Simulation summary

According to DFT (r2SCAN), MgPd12Al3 (space group P4/mmm) has a unit cell volume (16 atoms) of 234.9 Å³.

According to DFT (r2SCAN), K2UPuN4 (space group P2/m) has a unit cell volume (Z = 1) of 137.1 Å³.

At the DFT (PBEsol) level, CaYSeS (space group R3m) shows a unit cell volume (hexagonal axes) of 269.2 Å³, a number of atoms in the cell of 12 and a volume per atom of 22.43 Å³.

At the rev-vdW-DF2 level, GeSnSSe3 (space group Cm) shows a unit cell volume (12 atoms) of 287.4 Å³.

According to DFT (LDA), Lu2NO (space group R-3m) has a unit cell volume (hexagonal axes) of 149.0 Å³ and a number of formula units Z of 3.

According to DFT (PBEsol), Sn2GeSe3 (space group P-3m1) has a unit cell volume (6 atoms) of 146.8 Å³.

At the r2SCAN+rVV10 level, Mg2HgTe3 (space group Cc) shows a unit cell volume (24 atoms) of 811.7 Å³ and a volume per atom of 33.82 Å³.

According to MACE-MPA-0 (machine-learned potential), Li2ZrSiO5 (space group P4/nmm) has a unit cell volume of 202.5 Å³, a number of atoms in the cell of 18 and a volume per atom of 11.25 Å³.

According to DFT (r2SCAN), Rh2WO6 (space group P42/mnm) has a unit cell volume (18 atoms) of 194.0 Å³.

According to r2SCAN+rVV10, BiSbS3 (space group Pnma) has a unit cell volume of 496.0 Å³, a number of formula units Z of 4 and a volume per atom of 24.80 Å³.

According to PBE+D3(BJ), HfSn3Se3S5 (space group Cm) has a unit cell volume of 564.7 Å³ and a number of formula units Z of 2.

According to DFT (PBEsol), TaNi5 (space group Cmmm) has a unit cell volume of 136.8 Å³, a number of atoms in the cell of 12 and a volume per atom of 11.40 Å³.

According to PET-MAD-S 1.6+D3(BJ) (machine-learned potential), Ba2LuAuO6 (space group Fm-3m) has a unit cell volume (40 atoms) of 572.8 Å³ and a volume per atom of 14.32 Å³.

At the DFT (LDA) level, Mg2CdZnSe4 (space group Pmm2) shows a unit cell volume of 202.3 Å³ and a number of atoms in the cell of 8.

At the DFT (LDA) level, Pb3P4 (space group P-43m) shows a unit cell volume (7 atoms) of 173.6 Å³.

According to hybrid DFT (HSE06), BaRh2Sn2 (space group I4/mmm) has a unit cell volume of 240.5 Å³ and a number of atoms in the cell of 10.

At the DFT (r2SCAN) level, Al4GaP3Se3 (space group Pmm2) shows a unit cell volume (11 atoms) of 247.2 Å³.

According to DFT (r2SCAN), Li4Zn3O5 (space group C2) has a unit cell volume (24 atoms) of 240.5 Å³.

At the MACE-MPA-0 (machine-learned potential) level, ordered Zr0.5Ti0.5O2 (space group Pc) shows a unit cell volume of 136.5 Å³, a number of atoms in the cell of 12 and a volume per atom of 11.38 Å³.

At the r2SCAN+U+rVV10 level, manganese(II) fluoride (space group I41/amd) shows a unit cell volume (12 atoms) of 175.8 Å³ and a volume per atom of 14.65 Å³.

According to DFT (PBEsol), Pb2HgZn2Te5 (space group R3m) has a unit cell volume (hexagonal axes) of 1058 Å³, a number of atoms in the cell of 30 and a volume per atom of 35.27 Å³.

At the DFT (r2SCAN) level, Ca2CdSb2 (space group Pnma) shows a unit cell volume (Z = 4) of 599.7 Å³ and a volume per atom of 29.99 Å³.

At the r2SCAN+rVV10 level, SnSb2O7 (space group P21/c) shows a unit cell volume of 926.4 Å³, a number of formula units Z of 8 and a volume per atom of 11.58 Å³.

At the HISS+SOC level, strontium nitride hydride (space group P-3m1) shows a unit cell volume (Z = 1) of 78.31 Å³ and a volume per atom of 19.58 Å³.

According to SevenNet-l3i5 (machine-learned potential), IrPTe (space group Pmn21) has a unit cell volume (Z = 2) of 117.1 Å³ and a volume per atom of 19.51 Å³.

According to r2SCAN-L, L21 Pd2HfGa has a unit cell volume (16 atoms) of 263.2 Å³.

At the DFT (r2SCAN) level, Mg2ZrSiO6 (space group R3) shows a unit cell volume (hexagonal axes) of 299.4 Å³ and a number of formula units Z of 3.

At the DFT (LDA) level, LaYSc2Ge2O10 (space group C2) shows a unit cell volume (32 atoms) of 398.9 Å³ and a volume per atom of 12.47 Å³.

According to DFT (r2SCAN), TaRu5Si4 (space group P4/mmm) has a unit cell volume (Z = 1) of 130.0 Å³.

At the PET-OMat-S (machine-learned potential) level, Y2ScAlN4 (space group Pmm2) shows a unit cell volume (8 atoms) of 116.5 Å³.

At the revPBE+D3(BJ) level, ordered CdSe0.25S0.75 (space group P-43m) shows a unit cell volume of 203.9 Å³, a number of atoms in the cell of 8 and a volume per atom of 25.49 Å³.

According to revPBE+D3, half-Heusler HfPtSn has a unit cell volume (Z = 4) of 250.7 Å³ and a volume per atom of 20.89 Å³.